With DFT (r2SCAN), we obtain for tetragonal NbNi₄ in I4/m a hyperbolic bandwidth of 0.00 eV, a CIE 1976 a,b chroma of 5, a CIELAB lightness of 81, a red–green coordinate a* of 3, a CIELAB b* of -4 and a lowest of the three principal plasma energies of 2.95 eV.